Calculations on ZrSnO4 [Cmmm] with r²SCAN's bands fitted to HSE06's (with spin-orbit coupling) yield an E_g used (HSE06+SOC) of 3.90 eV.
With r²SCAN's bands fitted to HSE06's (with spin-orbit coupling), we obtain for BaCdSe2 [Pnma] an E_g used (HSE06+SOC) of 2.06 eV.
With r²SCAN's bands fitted to HSE06's (with spin-orbit coupling), we obtain for Au2SbAsTe2 [Cc] (temperature: 600, bands: hse06, carriers: holes, doping: 19) an E_g used (HSE06+SOC) of 0.46 eV.
Calculations on RbAgHfTe3 [P21/m] with r²SCAN's bands fitted to HSE06's (with spin-orbit coupling) yield an E_g used (HSE06+SOC) of 0.59 eV.
With r²SCAN's bands fitted to HSE06's (with spin-orbit coupling), we obtain for CaBi2O4 [C2/m] an E_g used (HSE06+SOC) of 2.81 eV.
Calculations on In4Se3 [Pnnm] with r²SCAN's bands fitted to HSE06's (with spin-orbit coupling) yield an E_g used (HSE06+SOC) of 0.59 eV.
Calculations on RbSbBrF3 [P-1] with r²SCAN's bands fitted to HSE06's (with spin-orbit coupling) yield an E_g used (HSE06+SOC) of 4.67 eV.
Calculations on Ga2Te2Se [Cc] with r²SCAN's bands fitted to HSE06's (with spin-orbit coupling) yield an E_g used (HSE06+SOC) of 1.81 eV.
Calculations on ordered CdSbAs0.25P0.75 [C2] (temperature: 600, bands: hse06, carriers: electrons, doping: 19) with r²SCAN's bands fitted to HSE06's (with spin-orbit coupling) yield an E_g used (HSE06+SOC) of 0.99 eV.
Calculations on stannite Cu2ZnSiTe4 with r²SCAN's bands fitted to HSE06's (with spin-orbit coupling) yield an E_g used (HSE06+SOC) of 0.92 eV.
With r²SCAN's bands fitted to HSE06's (with spin-orbit coupling), we obtain for ordered MgTe0.75Se0.25 [P-4m2] an E_g used (HSE06+SOC) of 2.79 eV.